{"formula": "Mn2V3O8", "sg": "Pca21", "xc": "r²SCAN+U", "largest atomic moment [μB]": 4.10, "magnetisation [T]": 1.05, "lead of parallel spins over the best other order [meV per magnetic atom]": 1}
{"formula": "Ca₂SnO₄", "sg": "I4/mmm", "expt.": "Ca2SnO4 (Pbam): band gap = 5.05 eV", "xc": "HSE06 hybrid DFT", "calculated smallest direct gap [eV]": 4.987}
{"formula": "TcMn2B", "sg": "Pnma", "xc": "r2SCAN meta-GGA", "bulk modulus [GPa]": 177}
{"formula": "Sc₇Ni₂Te₂", "sg": "Imm2", "xc": "r2SCAN meta-GGA", "nearest neighbours (Sc–Ni) [Å]": 2.59, "nearest neighbours (Sc–Te) [Å]": 2.94}
{"formula": "CuPd₂O₅", "sg": "C2/c", "xc": "r²SCAN+U", "field gradient Vzz (Cu) [×10²¹ V/m²]": 8.55, "field gradient's asymmetry (Cu)": 0.95, "quadrupole coupling size (Cu) [MHz]": 45.5, "highest NQR line (Cu) [MHz]": 25.9}
{"formula": "MgZn₃O₄", "sg": "Pmn2₁", "case": "zinc interstitial, at the allowed chemical potentials that minimize its formation energy", "xc": "r²SCAN with HSE06 band edges", "remark": "further charges may be stable", "formation energy with Fermi level at valence band top (charge +2) [eV]": -2.07, "formation energy with Fermi level at valence band top (charge 0) [eV]": 4.05}
{"formula": "NaErP₄O₁₂", "sg": "P2₁/c", "xc": "r²SCAN shifted to the HSE06 gap", "remark": "4f levels left out", "onset of direct absorption at 1 per μm [eV]": 8.30, "calculated onset above band gap [eV]": 0.61, "onset of direct absorption at 10 per μm [eV]": 8.91, "direct absorption at 589 nm [per μm]": 0.00, "efficiency of an ideal solar cell 0.5 μm thick by direct absorption [%]": 0.0}
{"formula": "C24H18Cl4N2O8", "sg": "P-1", "xc": "r²SCAN+rVV10", "energy above hull [meV/atom]": 290, "cohesive energy [eV/atom]": 5.03, "density [g/cm³]": 1.75}
{"formula": "NaTlS", "sg": "Pnma", "xc": "r2SCAN meta-GGA", "magnetic moment [μB per atom]": 0.00}
{"formula": "CdHOBr", "sg": "P6₃mc", "case": "ε_biax = +3% in the (0001) plane", "xc": "DFT (PBEsol)", "remark": "without LO-TO splitting", "highest zone-center phonon [cm⁻¹]": 3543}
{"formula": "Ga₄GeSb₂Se", "sg": "I4̄2m", "xc": "r²SCAN + SOC", "valence split off energy [eV]": 0.50, "valence spin splitting [meV]": 0.00, "valence spin splitting coefficient α [eV Å]": 0.06, "conduction spin splitting [meV]": 0.00, "conduction spin splitting coefficient α [eV Å]": 0.06}
{"formula": "CsCl-type TbZn(110) on a monoclinic CuAl(112̄) substrate", "xc": "r²SCAN+rVV10", "work of separation [J/m²]": 2.71, "shortest distance across [Å]": 2.49, "contact potential [eV]": -0.731}